PdRhEu [Imma, no. 74] by r2SCAN -> unit-cell volume 225.6 Å³, number of formula units Z 4, volume per atom 18.80 Å³
Au2Ag9Mn [P4/mmm, no. 123] by PBEsol -> unit-cell volume (Z = 1) 198.2 Å³
In2Pt2YLi3 [R-3m, no. 166] by r2SCAN -> unit-cell volume (hexagonal axes) 450.0 Å³, number of formula units Z 3
Nb2LiO5 [Pnma, no. 62] by CHGNet 0.3.0 (machine-learned potential) -> unit-cell volume 448.4 Å³, number of formula units Z 4
ordered PbZr0.5Ti0.5O3 [Pmm2, no. 25] by SevenNet-l3i5+D3(BJ) (machine-learned potential) -> unit-cell volume (10 atoms) 139.7 Å³
CsZn2SnP3 [Ama2] by r2SCAN -> unit-cell volume (28 atoms) 681.2 Å³
CoMoTa2 [Fm-3m, no. 225] by EAM (force field) -> unit-cell volume (16 atoms) 253.2 Å³, volume per atom 15.82 Å³
VTa2B2 [P4/mbm, no. 127] by r2SCAN -> unit-cell volume 116.3 Å³, number of atoms in the cell 10
Cd3SeTe2 [P-3m1] by PBEsol -> unit-cell volume 152.8 Å³, number of formula units Z 1
Cu3AsSe4 [I-42m, no. 121] by PET-MAD-S 1.6 (machine-learned potential) -> unit-cell volume (16 atoms) 342.4 Å³
CaSb2ZrO6 [R3, no. 146] by MACE-MPA-0 (machine-learned potential) -> unit-cell volume (hexagonal axes) 516.6 Å³, number of formula units Z 3
Pd2CaP2 [I4/mmm, no. 139] by r2SCAN -> unit-cell volume (Z = 2) 166.6 Å³